Simulation summary

We ran r2SCAN+rVV10 on AgSrTeF (P4/nmm) and found that its formation enthalpy is -2.17 eV per atom.

When monoclinic CaMoF6 (P21/c) is calculated with r2SCAN+U (remark: the magnetic order is undecided), the maximum local magnetic moment is 1.10 Bohr magnetons, the net magnetization is 0.17 T and the energy of the lowest non-ferromagnetic order relative to the ferromagnetic state is 0.0 meV per magnetic atom.

We ran HSE06@PBE on rhombohedral perovskite potassium niobate (+1% uniaxial deformation along [0001]) and found that its theoretical direct gap E_g,dir is 4.867 eV.

When orthorhombic Cs6AuSbTe (P212121) is calculated with r2SCAN+rVV10, the net magnetic moment μ is 0.00 μB per atom.

When 2H-lead iodide is calculated with HSE, the theoretical energy band gap is 3.09 eV. As measured, it has a band gap of 2.32 eV (298 K, direct).

We ran r2SCAN+U on rhombohedral Cs3Mo2Br9 (R3m) and found that its formation enthalpy is -1.45 eV per atom.

We ran r²SCAN on trigonal Zr3Ru4SnTe2 (P3m1) and found that its crystal density is 9.09 g/cm3, its ΔE vs. competing phases is 44 meV per atom and its E_coh per atom is 5.69 eV per atom.

We ran r²SCAN on tetragonal silver zinc phosphate (I-4) (remark: without LO-TO splitting) and found that its ω_max(Γ) is 1004 cm-1.